## LuPbAsI2 (P-6m2, No. 187)
optB88-vdW results
unit cell volume: 224.0 Å³
number of atoms in the cell: 5

## Hf2BSb (P63/mmc)
r2SCAN results
volume of the conventional unit cell (8 atoms): 147.4 Å³

## Ag4Sn2Se3STe2 (P1)
SevenNet-0+D3(BJ) (machine-learned potential) results
cell volume V: 342.6 Å³
number of atoms in the cell: 12

## UPt4Au (F-43m, No. 216)
r2SCAN results
unit cell volume (Z = 4): 428.6 Å³
volume per atom: 17.86 Å³

## montroydite (HgO) (Pnma)
r2SCAN+rVV10 results
volume of the unit cell (8 atoms): 128.2 Å³

## Ti3V2Ge3 (P63/mcm)
r2SCAN results
volume of the unit cell: 240.6 Å³
number of formula units Z: 2

## DyRhBe (P63/mmc, No. 194)
PBE results
conventional cell volume (6 atoms): 105.4 Å³

## Mg4RhAg3 (P4/mmm, No. 123)
LDA results
unit cell volume (8 atoms): 129.3 Å³
volume per atom: 16.16 Å³

## Ba2LaFeO6 (Fm-3m, No. 225)
PBEsol results
remark: not the ground state
unit-cell volume (Z = 4): 577.9 Å³

## Li5Co2MnO8 (C2/m, No. 12)
r2SCAN+U results
cell volume: 515.8 Å³
number of formula units Z: 4

## Co12Cu3Pd (P-6m2, No. 187)
PET-OMat-S (machine-learned potential) results
unit cell volume (Z = 1): 181.5 Å³

## rock-salt barium sulfide
r2SCAN results
volume of the conventional unit cell: 267.1 Å³
number of formula units Z: 4
volume per atom: 33.39 Å³

## cubic Laves phase CaPd2
PBE results
conventional cell volume (24 atoms): 467.3 Å³
volume per atom: 19.47 Å³

## cubic boron nitride
PBE+D3 results
unit cell volume (8 atoms): 47.21 Å³

## Ni2AuCd (P4/mmm, No. 123)
LDA results
unit cell volume (4 atoms): 54.39 Å³
volume per atom: 13.60 Å³

## BaSrHg2Sb2 (P-3m1, No. 164)
r2SCAN results
volume of the unit cell: 193.5 Å³
number of formula units Z: 1